With r²SCAN, we obtain for Tl in the Al matrix (T = 450 K) a ΔG_seg (bulk → GB) of -0.780 eV, a grain boundary segregation energy for the lowest-energy site of -1.064 eV and a solute misfit volume of 13.049 Å^3. With r²SCAN, we obtain for triclinic AgCu2SiF8 in P-1, no. 2 an average phonon frequency of the Ag atoms of 74 cm⁻¹, an average phonon frequency of the Cu atoms of 154 cm⁻¹, an average phonon frequency of the Si atoms of 548 cm⁻¹ and an average phonon frequency of the F atoms of 323 cm⁻¹. With r²SCAN, we obtain for tetragonal SrLaIr4Ge4 in P4/mmm, no. 123 a lattice constant a of 4.202 Å and a c lattice constant of 10.67 Å. Calculations on hexagonal Sc2TeS in P63/mmc, no. 194 with r²SCAN yield a bare intraband plasma frequency ħω_p of 2.16 eV, a minimum principal-axis bare plasma energy ħω_p,min of 1.50 eV, a ħω of the lowest plasmon of 18.51 eV, a solar absorptance of an opaque sample of 49 %, a fraction of daylight transmitted by a 10-nm-thick film of 39 % and an energy width ΔE of the hyperbolic window of 0.00 eV. Calculations on In(SH)S in Pmn21 with r²SCAN yield a ∂E_g/∂p of 108 meV/GPa, a theoretical hydrostatic deformation potential of the gap (dE_g/dlnV) of -5.60 eV, a theoretical volume deformation potential of the minimum direct band gap of -4.45 eV and a bulk modulus B of 51.7 GPa. Calculations on Te substituting for Si at the MoSi2(110)/Si(001) interface (impurity sheet density 1.12×10¹⁴ cm⁻²) with HSE06 (remark: an idealized interface; the same calculation in r2SCAN failed its lab check) yield an energy with respect to the main interfacial site when replacing Si in the silicon interior of 2.24 eV, a solute energy relative to the main interface site (Si site, third atomic layer on the Si side) of 0.00 eV and an energy at the Si site in bulk MoSi2 relative to the main interface site of 3.10 eV. With r²SCAN, we obtain for orthorhombic Ca3YS4 in Pmmm, no. 47 a cell volume per atom of 22.4 Å3/atom. Calculations on a MoSe2/HfS2 van der Waals heterostructure with r2SCAN+rVV10 with HSE06 band edges (remark: this method failed a lab check: barrier for holes) yield a valence-band edge of HfS2 above that of MoSe2 of -1.23 eV.